Calculated properties

We ran DFT-r2SCAN on La12ThAl3N6 (space group P4/mmm) and found that its volume of the unit cell (22 atoms) is 541.2 Å³. We ran DFT-HSE06 on Ca1 P1 Pt1 (space group No. 194) and found that its volume of the unit cell (Z = 2) is 119.8 Å³. When Hg1 Li1 Nb1 Pt1 (space group No. 216) is calculated with DFT (LDA), the volume of the unit cell (Z = 4) is 245.9 Å³. When Nb2C (space group Fd-3m) is calculated with DFT-PBEsol, the volume of the unit cell is 665.0 Å³ and the number of atoms in the cell is 48. We ran GAM on Au1 Ge2 Pd1 Sr1 (space group No. 22) and found that its volume of the unit cell (20 atoms) is 442.2 Å³. We ran DFT-HSE06 on Ag1 Cd1 P1 S4 (space group No. 82) and found that its volume of the unit cell is 347.6 Å³ and its number of formula units Z is 2. When Be1 Cd2 S4 Se2 Zn3 (space group No. 1) is calculated with DFT-PBEsol, the volume of the unit cell (12 atoms) is 249.4 Å³. When ZrTiN (space group Pmn21) is calculated with PET-OMat-S (machine-learned potential), the volume of the unit cell is 86.04 Å³ and the number of formula units Z is 2. We ran r2SCAN+U+rVV10 on bismuth nickelate (BiNiO3) (space group No. 2) and found that its volume of the unit cell is 232.8 Å³ and its number of atoms in the cell is 20. We ran DFT-r2SCAN on SrMn2PtTe6 (space group C2/m) and found that its volume of the unit cell is 2280 Å³, its number of atoms in the cell is 80 and its volume per atom is 28.50 Å³. We ran DFT-PBE on Au4Cu (space group C2/m) and found that its volume of the unit cell is 168.4 Å³ and its number of atoms in the cell is 10. When RbK2Ag3Sb2 (space group R-3m) is calculated with PET-MAD-S 1.6 (machine-learned potential), the volume of the unit cell (hexagonal axes, Z = 3) is 765.2 Å³.